Calculated properties

When LaMn2AcO6 (R32, no. 155) (double counting: following, kelvin: 600) is calculated with PBEsol+DMFT at 600 K, the DMFT magnetic-ion character of the band-edge states (lesser of the two edge values, 0 if there is no gap or a broad band defines it) is 0.0 % and the DMFT average long-lived local moment per Mn atom is 3.9 Bohr magnetons.